With r²SCAN, we obtain for YNi2Ge [R-3m] an absorption cross section per unit volume of a small sphere in water from 400 to 700 nm of 27 μm²/μm³ and an absorption cross section per unit volume of a small sphere in water from 700 to 1350 nm of 6.7 μm²/μm³.
Calculations on YMg5Pd [Cmcm] with r²SCAN yield an absorption cross section per unit volume of a small sphere in water from 400 to 700 nm of 17 μm²/μm³ and an absorption cross section per unit volume of a small sphere in water from 700 to 1350 nm of 2.9 μm²/μm³.
Calculations on CaMg2In5 [I4/mmm] with r²SCAN yield an absorption cross section per unit volume of a small sphere in water from 400 to 700 nm of 8.2 μm²/μm³ and an absorption cross section per unit volume of a small sphere in water from 700 to 1350 nm of 1.8 μm²/μm³.
With r²SCAN, we obtain for Y2PdSi3 [Fmmm] an absorption cross section per unit volume of a small sphere in water from 400 to 700 nm of 13 μm²/μm³ and an absorption cross section per unit volume of a small sphere in water from 700 to 1350 nm of 6.1 μm²/μm³.
With r²SCAN+rVV10, we obtain for CaIn2Sb2 [P63/mmc] an absorption cross section per unit volume of a small sphere in water from 400 to 700 nm of 6.3 μm²/μm³ and an absorption cross section per unit volume of a small sphere in water from 700 to 1350 nm of 0.65 μm²/μm³.
With r²SCAN, we obtain for CaMg4Ag5 [P4/mmm] an absorption cross section per unit volume of a small sphere in water from 400 to 700 nm of 17 μm²/μm³ and an absorption cross section per unit volume of a small sphere in water from 700 to 1350 nm of 2.5 μm²/μm³.
With r²SCAN, we obtain for fluorite protactinium dioxide an absorption cross section per unit volume of a small sphere in water from 400 to 700 nm of 21 μm²/μm³ and an absorption cross section per unit volume of a small sphere in water from 700 to 1350 nm of 23 μm²/μm³.
With r²SCAN, we obtain for SrCa2Sn9 [P4/mmm] an absorption cross section per unit volume of a small sphere in water from 400 to 700 nm of 8.9 μm²/μm³ and an absorption cross section per unit volume of a small sphere in water from 700 to 1350 nm of 1.8 μm²/μm³.
Calculations on La4BiTe3 [Cmmm] with r²SCAN+rVV10 yield an absorption cross section per unit volume of a small sphere in water from 400 to 700 nm of 13 μm²/μm³ and an absorption cross section per unit volume of a small sphere in water from 700 to 1350 nm of 20 μm²/μm³.
With r²SCAN, we obtain for Sr2RhPdH6 [I4/mmm] an absorption cross section per unit volume of a small sphere in water from 400 to 700 nm of 47 μm²/μm³ and an absorption cross section per unit volume of a small sphere in water from 700 to 1350 nm of 6.0 μm²/μm³.
Calculations on PdPt [Pmmn] with r²SCAN yield an absorption cross section per unit volume of a small sphere in water from 400 to 700 nm of 12 μm²/μm³ and an absorption cross section per unit volume of a small sphere in water from 700 to 1350 nm of 2.4 μm²/μm³.
Calculations on Mg3Ag3Ga8 [Immm] with r²SCAN yield an absorption cross section per unit volume of a small sphere in water from 400 to 700 nm of 8.2 μm²/μm³ and an absorption cross section per unit volume of a small sphere in water from 700 to 1350 nm of 2.8 μm²/μm³.